Computed values

trigonal CoSe (space group P-3m1) by r²SCAN+rVV10 → energy above the convex hull 100 meV per atom, cohesive energy 4.05 eV atom⁻¹, crystallographic density D_x 5.53 g cm⁻³; vs expt.: CoSe (P63/mmc): cohesive energy = 721 kJ/mol (heats of formation); CoSe (phase not stated): density = 7.65 g/cm³ (hexagonal)
BaGe2 (space group P4332) by r2SCAN meta-GGA → energy above the convex hull 50 meV per atom, cohesive energy 3.85 eV atom⁻¹, crystallographic density D_x 5.60 g cm⁻³; vs expt.: BaGe2 (orthorhombic BaSi2 type, Pnma): density = 5.14 g/cm³
trigonal BaNdNpO6 (space group P-31c) by r2SCAN meta-GGA (remark: 4f levels left out) → energy above the convex hull 105 meV per atom, crystallographic density D_x 6.21 g cm⁻³
Ag6SiO4(SO4) (space group I41/amd) by r2SCAN meta-GGA → energy above the convex hull 0.0 meV per atom, cohesive energy 4.05 eV atom⁻¹, crystallographic density D_x 6.39 g cm⁻³
monoclinic Fr2Ga2As2O (space group C2/m) by r²SCAN+rVV10 → energy above the convex hull 0.0 meV per atom, crystallographic density D_x 6.62 g cm⁻³, heat of formation with spin-orbit effects included -0.970 eV atom⁻¹
monoclinic AgVCl5 (space group C2/c) by r²SCAN+U+rVV10 → energy above the convex hull 97 meV per atom, crystallographic density D_x 2.75 g cm⁻³
GdCrOS2 (space group C2/m) by r2SCAN meta-GGA → energy above the convex hull 1 meV per atom, cohesive energy 5.48 eV atom⁻¹, crystallographic density D_x 5.94 g cm⁻³
Na3Y2InO6 (space group C2/m) by r2SCAN meta-GGA → energy above the convex hull 30 meV per atom, cohesive energy 5.21 eV atom⁻¹, crystallographic density D_x 4.75 g cm⁻³
orthorhombic Y3BiO7 (space group Cmcm) by r2SCAN meta-GGA → energy above the convex hull 11 meV per atom, cohesive energy 6.12 eV atom⁻¹, crystallographic density D_x 6.42 g cm⁻³, heat of formation with spin-orbit effects included -2.944 eV atom⁻¹
Sr2TaO3N (space group Cmcm) by r2SCAN meta-GGA → energy above the convex hull 0.0 meV per atom, cohesive energy 6.35 eV atom⁻¹, crystallographic density D_x 6.72 g cm⁻³, heat of formation with spin-orbit effects included -2.792 eV atom⁻¹
Rb2CuBrCl3 (space group Aea2) by r²SCAN+rVV10 → energy above the convex hull 2 meV per atom, cohesive energy 3.21 eV atom⁻¹, crystallographic density D_x 3.50 g cm⁻³
Na2RuH2F8 (space group C2/m) by r2SCAN meta-GGA → energy above the convex hull 0.0 meV per atom, cohesive energy 3.82 eV atom⁻¹, crystallographic density D_x 3.39 g cm⁻³
monoclinic SrCaCoN2 (space group C2/m) by r2SCAN meta-GGA → energy above the convex hull 42 meV per atom, cohesive energy 4.35 eV atom⁻¹, crystallographic density D_x 4.17 g cm⁻³
monoclinic Pb(SH)2 (space group Pm) by r2SCAN meta-GGA → energy above the convex hull 45 meV per atom, cohesive energy 3.00 eV atom⁻¹, crystallographic density D_x 4.28 g cm⁻³, heat of formation with spin-orbit effects included -0.280 eV atom⁻¹
monoclinic CuAuCl4 (space group C2/c) by r²SCAN+rVV10 → energy above the convex hull 37 meV per atom, cohesive energy 2.77 eV atom⁻¹, crystallographic density D_x 4.44 g cm⁻³, heat of formation with spin-orbit effects included -0.582 eV atom⁻¹
Ta4Rh5As5 (space group I-4) by r2SCAN meta-GGA → energy above the convex hull 38 meV per atom, cohesive energy 5.83 eV atom⁻¹, crystallographic density D_x 10.36 g cm⁻³, heat of formation with spin-orbit effects included -0.584 eV atom⁻¹
monoclinic CaY2Te4 (space group P2/m) by r²SCAN+rVV10 → energy above the convex hull 13 meV per atom, cohesive energy 4.73 eV atom⁻¹, crystallographic density D_x 5.06 g cm⁻³, heat of formation with spin-orbit effects included -1.732 eV atom⁻¹
orthorhombic BaCuCmSe3 (space group Cmcm) by r²SCAN+rVV10 → energy above the convex hull 0.0 meV per atom, cohesive energy 4.89 eV atom⁻¹, crystallographic density D_x 7.24 g cm⁻³, net magnetic moment 0.00 μB per formula unit, heat of formation with spin-orbit effects included -1.776 eV atom⁻¹
monoclinic ZrGeCl6 (space group C2/m) by r²SCAN+rVV10 → energy above the convex hull 35 meV per atom, cohesive energy 3.92 eV atom⁻¹, crystallographic density D_x 2.99 g cm⁻³
monoclinic K2AgBiF6 (space group P2_1/c) by r2SCAN meta-GGA → energy above the convex hull 48 meV per atom, cohesive energy 3.67 eV atom⁻¹, crystallographic density D_x 4.69 g cm⁻³, heat of formation with spin-orbit effects included -2.399 eV atom⁻¹
orthorhombic Pb2HgF6 (space group Immm) by r2SCAN meta-GGA → energy above the convex hull 0.0 meV per atom, cohesive energy 3.51 eV atom⁻¹, crystallographic density D_x 8.30 g cm⁻³, heat of formation with spin-orbit effects included -2.152 eV atom⁻¹
HgS (space group Pmmn) by r²SCAN+rVV10 → energy above the convex hull 120 meV per atom, cohesive energy 2.03 eV atom⁻¹, crystallographic density D_x 7.68 g cm⁻³, heat of formation with spin-orbit effects included -0.133 eV atom⁻¹; vs expt.: HgS (phase not stated): cohesive energy = 398.3 kJ/mol (298 K), density = 8.1 g/cm³ (given as specific gravity), formation enthalpy = -58.2 kJ/mol, or -0.302 eV/atom (298 K)
LiInRh4O8 (space group F-43m) by r2SCAN meta-GGA → energy above the convex hull 5 meV per atom, cohesive energy 4.67 eV atom⁻¹, crystallographic density D_x 6.79 g cm⁻³
C10H7ClN4O7 (space group P-1) by r²SCAN+rVV10 → energy above the convex hull 430 meV per atom, cohesive energy 4.91 eV atom⁻¹, crystallographic density D_x 1.80 g cm⁻³